First-principles data

According to HSE06 with spin–orbit coupling, electrons in CdAl4P4Se (space group R3m) has a peak thermoelectric power factor per relaxation time at 300 K of 8.8 ×10¹⁰ W/(m K² s), a peak thermoelectric power factor per relaxation time at 600 K of 22 ×10¹⁰ W/(m K² s) and a peak thermoelectric power factor per relaxation time at 900 K of 35 ×10¹⁰ W/(m K² s).
At the HSE06 with spin–orbit coupling level, electrons in GeSb2Se4 (space group R3m) shows a peak thermoelectric power factor per relaxation time at 300 K of 11 ×10¹⁰ W/(m K² s), a peak thermoelectric power factor per relaxation time at 600 K of 32 ×10¹⁰ W/(m K² s) and a peak thermoelectric power factor per relaxation time at 900 K of 54 ×10¹⁰ W/(m K² s).